Crystal	Space group	System	Theory	Remark	Result	experimental value
monoclinic Mg2ScSe3	C2/m	-	HSE06	-	calculated energy band gap 0.46 eV	-
orthorhombic nickel diphosphide	Pnnm	-	r2SCAN with the coupling to phonons	-	Sommerfeld constant γ from r2SCAN 1.62 mJ/(mol K²)	-
rhombohedral TiTa5C3	R3	-	r²SCAN	-	calculated energy band gap 0.00 eV	-
Sc6NiRu	I4/mmm	-	r²SCAN	-	Sc 3d projected DOS at the Fermi level (states/eV per Sc atom) 0.62; Ni 3d projected DOS at the Fermi level (states/eV per Ni atom) 0.44; Ru 4d projected DOS at the Fermi level (states/eV per Ru atom) 0.25	-
cubic CdTe(110) on a cubic Si(111) substrate, coincidence cell 4	-	-	r2SCAN+rVV10 with HSE06 band edges	-	valence band lineup (film measured from the substrate) -0.543 eV; conduction band lineup (film measured from the substrate) -0.368 eV	the interface of Si with CdTe: valence band offset 0.75 eV (Si's edge is the higher, Si overlayer on f substrate, photoemission), conduction band offset 0.42 eV (Si's edge is the higher, amorphous Si on cleaved CdTe, photoemission)
monoclinic Sr4RhBr5	C2/m	-	r2SCAN+rVV10	-	electron effective mass along [010] 0.21 m0; effective electron mass at 3° to the c direction 2.2 m0; effective mass of conduction electrons along a direction inclined 3° to the reciprocal lattice vector a* 9.3 m0	-
orthorhombic AgBi3	Imm2	-	r2SCAN+D4	-	average volume per atom 29.0 Å³ per atom	-
monoclinic diindium pentatelluride	C2/m	free-standing 2D crystal, 4-layer stack	r2SCAN+D3(BJ)-ATM	-	cleaving energy 0.28 J m⁻²	-
Mn3Si	Fm-3m	-	r²SCAN	-	average net Bader charge per Mn atom 0.13 e; average net Bader charge per Si atom -0.38 e	-
tetragonal NbGa2	I4_1/amd	-	r²SCAN	-	Nb 4d projected DOS at the Fermi level (states/eV per Nb atom) 0.67; Ga 4s projected DOS at the Fermi level (states/eV per Ga atom) 0.030; Ga 4p projected DOS at the Fermi level (states/eV per Ga atom) 0.12	-
trigonal Au5In2Sb2	P-3m1	-	r²SCAN	-	total DOS at the Fermi energy calculated with SOC 0.40 per eV per atom	-
cubic Mo3Ge(111)/trigonal HfS2(0001) junction	-	-	r2SCAN+rVV10	-	minimum distance across the interface d_min 2.47 angstrom; dipole-induced potential shift at the interface -1.12 eV	-
tetragonal ZrTa2Fe3	P4/mmm	+2.4% (001) biaxial strain, out-of-plane dimension fixed	PBEsol	-	net spin moment 0.34 Bohr magnetons per atom	-
P6/mmm CoSn(0001) on Fm-3m Au(111)	-	-	r2SCAN+rVV10	-	W_sep 2.67 J m⁻²; minimum distance across the interface d_min 2.58 angstrom; contact potential across the interface -0.492 eV	-
Ca4BiSeSI	I-4m2	-	r²SCAN	-	maximum phonon frequency at Γ (simulation cell) 220.0 cm-1	-
triclinic AlPS3Se	P1	-	MS-PBEl	doubtful	harmonic mean of the directional hole effective masses 1.347 m0	-
orthorhombic CaCrPa2O8	Cmmm	-	r²SCAN	-	absolute local spin moment on Cr including SOC 1.70 μB	-
monoclinic Sr2PdZn2	C2/m	-	r²SCAN	-	Im ε_inter at ħω = 3 eV 5.6; Im ε_inter at ħω = 5 eV 2.9	-
monoclinic NaCuMgS2	P2/c	-	r²SCAN	-	electron effective mass 0.61 m0	-
orthorhombic Ir6Zn3ZrAl2	Immm	(100) plane strained biaxially by +1.5%	r²SCAN	-	lowest q = 0 optical phonon frequency ν_opt (minus sign if imaginary) 88.56 cm-1	-
trigonal CaPdSeO6	P312	holes	HSE06 with spin–orbit coupling	-	Seebeck coefficient (1e+18 cm⁻³ doping, 600 K) 781 μV K⁻¹; Seebeck coefficient (1e+19 cm⁻³ doping, 600 K) 583 μV K⁻¹; Seebeck coefficient (1e+20 cm⁻³ doping, 600 K) 387 μV K⁻¹; Seebeck coefficient (1e+21 cm⁻³ doping, 600 K) 203 μV K⁻¹	-
monoclinic FeNi3Pd6	P2_1/m	-	r²SCAN	-	saturation magnetic polarisation Js 0.69 T; Fermi-level spin polarization -65 %	-
Pm-3m Sr3BiN(110) on F-43m AlSb(110)	-	-	r2SCAN+rVV10 with HSE06 band edges	-	conduction band lineup (film measured from the substrate) -0.21 eV	-
Sr3Ca4	I4/mmm	-	r²SCAN	-	average volume per atom 48.6 Å³ per atom	-